Calculated properties

β-AuSe [C2/m]; HSE06 with spin-orbit coupling; signed inversion gap at the HSE06 level (positive if normal, negative if inverted) 1.21 eV; energy gap E_g from HSE06 with spin-orbit interaction 0.00 eV; HSE06 topologically non-trivial gap 0.00 eV